First-principles data

| crystal | space group | case | method | remark | result | expt. |
|---|---|---|---|---|---|---|
| Cu1 F4 Sr1 | I4/mcm, No. 140 | - | r2SCAN+U | - | shear modulus 27 GPa; Young's modulus 73 GPa | - |
| La1 Ni4 Si4 Y1 | Cmmm, No. 65 | - | r2SCAN | - | density 6.146 g/cm³; mean distance to the nearest neighbour 2.468 Å; lattice constant a 5.689 Å; lattice constant b 9.562 Å; lattice constant c 5.710 Å; mean distance from the Ni site to its 4 nearest neighbours 2.312 Å | - |
| Cd1 Te3 Zn2 | Cc, No. 9 | zinc-site vacancy, 4a site at (0.0, 0.25, 0.5) | HSE06 | - | transition level above valence band (0/-2) 0.45 eV; transition level below conduction band (0/-2) 1.56 eV | - |
| Li5Tl2 | R-3m | - | PBEsol + SOC | - | resistivity rise at 300 K 0.36 % per K; resistivity at 77 K 4.3 μΩ cm; resistivity of 8nm wire along best of three axes at 300 K 36 μΩ cm; current weighted mean free path at 300 K 6.2 nm; Drude lifetime at 300 K 7.8 fs; electronic thermal conductivity by Wiedemann Franz at 300 K 32 W/(m K) | - |
| Ni1 O6 Rh1 Ru1 | P-31c, No. 163 | - | r2SCAN+U | - | gap slope with pressure -7.6 meV/GPa; calculated gap slope with log volume 1.10 eV; calculated least direct gap slope with log volume 1.08 eV; log moment slope with log volume 0.65; hydrostatic bulk modulus 145 GPa | - |
| Al2 Ge1 O6 Sr1 | C2/c, No. 15 | - | r2SCAN | - | highest phonon frequency 958 cm-1; highest longitudinal phonon frequency at gamma 958 cm-1; mean phonon frequency 425 cm-1; Debye temperature of the mean phonon frequency 816 K; widest phonon gap 94 cm-1; zero point energy 79.1 meV/atom | - |
| P3 S1 Sc8 Se4 | R-3m, No. 166 | - | r2SCAN | - | absorption of a small sphere in water (400 to 700 nm) 15 μm²/μm³; absorption of a small sphere in water (700 to 1350 nm) 18 μm²/μm³ | - |
| Y3NiRh2 | P-3m1 | - | r2SCAN | - | bulk modulus 105 GPa | - |
| trigonal HfS2(0001) deposited on monoclinic LuNbO4(22-1) | - | - | r2SCAN+rVV10 with HSE06 band edges | - | valence offset (film less substrate) 2.05 eV; conduction offset (film less substrate) -1.31 eV | - |
| Cu2 Ru1 Sc3 | P4/mmm, No. 123 | - | r2SCAN | - | mean Bader basin volume (Sc) 11.0 Å³; mean Bader basin volume (Ru) 24.0 Å³; mean Bader basin volume (Cu) 21.8 Å³ | - |
| F6 Ni1 Pt1 | R-3, No. 148 | (0001) surface plane, terminated by half a plane of Ni, with 3 F beneath | r2SCAN+U | - | outer atoms move out from slab middle (Ni) -2.10 Å | - |
| Co1 Rh5 | P4/mmm, No. 123 | -2% [001] uniaxial strain | PBEsol | - | mean transverse strain 0.682 % | - |
| K4Mn3Cl10 | I4/mmm | - | r2SCAN+U+rVV10 | - | mean electron mass 1.80 m_e | - |
| Sm5Ir2 | C2/c | (100) surface, ending in Sm over Ir | r2SCAN | - | outer atoms move out from slab middle (Sm) -0.17 Å | - |
| N8 Sc5 Zr3 | R-3m, No. 166 | carbon substituting for nitrogen (next to 3 Sc and 3 Zr), site fraction 1/16 | r2SCAN | - | lattice constant a 6.434 Å; lattice constant c 15.74 Å; mean distance from the doped site to its 6 nearest neighbours 2.270 Å; change in volume per atom 0.705 % | - |
| Ir1 Ru1 | Pmma, No. 51 | - | r2SCAN | - | reflectance (450 nm) 72 %; reflectance (550 nm) 68 %; reflectance (633 nm) 63 %; reflectance (650 nm) 63 % | - |
| Ba1 Bi1 Sn4 | Immm, No. 71 | 119Sn nuclear gamma resonance (NGR) spectrum | r2SCAN | - | isomer shift against CaSnO3 or SnO2 (Sn) 2.44 mm/s; quadrupole splitting (Sn) 1.06 mm/s; field gradient Vzz (Sn) -12.2 ×10²¹ V/m²; field gradient's asymmetry (Sn) 0.56 | - |
| In3 Ni2 | P-3m1, No. 164 | - | r2SCAN | - | percent change of axes for 1 percent of volume (a) 0.35; percent change of axes for 1 percent of volume (c) 0.29 | - |
| a-In2O3 on a GaN substrate | - | - | r2SCAN with hybrid band edges | a learned potential made the glass; this method failed a lab check: barrier for electrons | electron barrier -1.89 eV | In2O3 on GaN: Schottky barrier for electrons = 0.63 eV (298 K, Sn-doped In2O3 (ITO) contact, deposited without oxygen flow, ideality factor 2.10, I-V) |
| Al7 Cu2 Hf3 | R-3m, No. 166 | - | r2SCAN | - | mean Bader charge (Hf) 1.09 e; mean Bader charge (Cu) -2.68 e; mean Bader charge (Al) 0.30 e | - |
| Ca2AuP2 | C2/m | - | r2SCAN | - | elastic constant (C44) 41.6 GPa; elastic constant (C55) 49.7 GPa; elastic constant (C66) 10.0 GPa; elastic constant (C15) -22.8 GPa; elastic constant (C25) -14.4 GPa; elastic constant (C35) -3.9 GPa | - |
| O6 Sc3 Y1 | Ia-3, No. 206 | - | r2SCAN | - | rms displacement along one axis at 298 K (Y) 0.065 Å; rms displacement along one axis at 298 K (Sc) 0.063 Å; rms displacement along one axis at 298 K (O) 0.073 Å | - |
| Ba2 F8 Hg1 | Immm, No. 71 | - | r2SCAN | - | electrons per atom (filled shells, Ba 5p) 5.9; band centre from the Fermi level (filled shells, Ba 5p) -9.04 eV; electrons per atom (filled shells, Hg 5d) 9.3; band centre from the Fermi level (filled shells, Hg 5d) -6.08 eV; electrons per atom (filled shells, F 2p) 5.7; band centre from the Fermi level (filled shells, F 2p) -2.18 eV | - |
| bcc Nb(110) on monoclinic V2O5(001) | - | - | r2SCAN+rVV10 | - | shortest distance across 1.96 Å; interface dipole -2.40 eV | - |